DFT results

intermetallic AcPtSn [P21/c]
functional: r²SCAN+rVV10
volume of the unit cell (12 atoms): 325.6 Å³

As6 B1 Ga5 [Pmm2]
functional: PET-OMAD-S (machine-learned potential)
volume of the unit cell: 251.5 Å³
number of formula units Z: 1

copper magnesium selenide (Cu2MgSe2) [P-3m1]
functional: r²SCANh
volume of the unit cell (Z = 1): 88.85 Å³

indium aluminum oxide (InAlO3) [R32]
functional: LDA
volume of the unit cell (hexagonal axes): 311.2 Å³
number of atoms in the cell: 30

scandium titanium oxide (Sc4Ti3O12) [R-3]
functional: r²SCAN
volume of the unit cell (hexagonal axes): 607.1 Å³
number of formula units Z: 3

lutetium iridium germanide (Lu4Ir7Ge6) [Im-3m]
functional: GGA-PBE
volume of the unit cell: 578.3 Å³
number of atoms in the cell: 34

magnesium zinc antimonide (MgZn3Sb3) [R-3]
functional: r²SCAN+rVV10
volume of the unit cell (hexagonal axes, Z = 6): 1003 Å³

sodium tin sulfide (Na2SnS3) [C2/m]
functional: r²SCAN+rVV10
volume of the unit cell: 500.9 Å³
number of atoms in the cell: 24
volume per atom: 20.87 Å³